Simulation summary

C20H20N2NiO10 (space group P-1, No. 2) | r²SCAN+rVV10 | E above hull: 135 meV atom⁻¹ | cohesive energy of the solid: 5.09 eV atom⁻¹ | density: 1.78 g/cm^3
Cu3Ni(OH)6Br2 (space group R-3m, No. 166) | r²SCAN+U | Ni quadrupolar coupling magnitude: 1.45 MHz | highest nuclear quadrupole resonance frequency of nickel: 0.734 MHz | Vzz at the O nucleus: 7.65 ×10²¹ V/m² | EFG asymmetry parameter η at the O site: 0.68 | O quadrupolar coupling magnitude: 4.73 MHz | highest nuclear quadrupole resonance frequency of oxygen: 1.32 MHz
KNaCa2Cl2Br4 (space group Amm2, No. 38) | DFT (PBEsol) | wavenumber of the lowest-lying optical phonon at the Brillouin zone centre (negative if imaginary): 33.60 cm⁻¹ | mean clamped-ion dielectric constant: 3.100 | n∞ (orientational average): 1.761
Pd2Ga3 (space group P-3m1) | HSE06 hybrid DFT | elastic tensor component C33: 225.2 GPa | elastic tensor component C44: 43.15 GPa | Poisson's ratio from the Hill-averaged bulk and shear moduli: 0.322 | polycrystalline longitudinal sound velocity: 4.628 km/s | polycrystalline transverse sound velocity: 2.371 km/s | Debye temperature derived from elastic moduli: 312.0 K
Ba3Mg2In (space group Cmmm, No. 65) | r2SCAN meta-GGA | spectral width of the indefinite-permittivity range: 0.00 eV | absorptive part ε2 of the interband dielectric function averaged from 800 to 2500 nm: 25
Cs3AuGe4(010) surface (space group Pmmn, No. 59) | r2SCAN meta-GGA | γ_surf: 0.21 J m⁻²
SrPtO3 (space group Cmcm, No. 63), for T = 600 K | r2SCAN meta-GGA | frequency below which phonons contribute 50% of κL: 101 cm⁻¹ | frequency below which phonons contribute 90% of κL: 249 cm⁻¹
AlGa3P2N2 (space group I4/mmm, No. 139) | r2SCAN meta-GGA (remark: doubtful: the cell and its end members may not have kept one structure) | ΔE_mix vs. P4/mmm Ga2PN and P4/mmm Al2PN: -1.854 meV atom⁻¹